DFT results

formula  space group  functional  result
Ba11Ga9C60  Amm2  r²SCAN+rVV10  volume of the unit cell (160 atoms) 2451 Å³
MnGaSi  I4/mmm  DFT-r2SCAN  unit-cell volume (12 atoms) 158.5 Å³; volume per atom 13.21 Å³
Ca2Rh3Pd  R-3m  DFT-HSE06  volume of the conventional unit cell (hexagonal axes) 320.4 Å³; number of formula units Z 3
ordered Hf0.75Ti0.25V2  Cm  DFT-r2SCAN  volume of the conventional unit cell (24 atoms) 390.5 Å³
B2 NiGa  Pm-3m  BEEF-vdW  volume of the conventional unit cell (Z = 1) 25.32 Å³; volume per atom 12.66 Å³
Ba2PbHf3O9  P4/mmm  DFT-PBE  cell volume (Z = 1) 219.1 Å³
Tl2AgGaF6  Fm-3m  DFT-r2SCAN  unit cell volume 636.4 Å³; number of atoms in the cell 40
Mn3Co3Ge2As  P-62m  DFT-r2SCAN  unit-cell volume (Z = 1) 116.1 Å³; volume per atom 12.90 Å³
W2TiS2Se2Te2  P3m1  r²SCAN+D3(BJ)  unit-cell volume 196.0 Å³; number of atoms in the cell 9
Sc4InN5  I4/m  DFT-r2SCAN  unit cell volume 234.3 Å³; number of formula units Z 2; volume per atom 11.72 Å³
Co4GaS8  F-43m  DFT-r2SCAN  unit cell volume (Z = 4) 865.3 Å³; volume per atom 16.64 Å³
Pt8Ag  P-31m  EAM (force field)  conventional cell volume (9 atoms) 135.4 Å³; volume per atom 15.04 Å³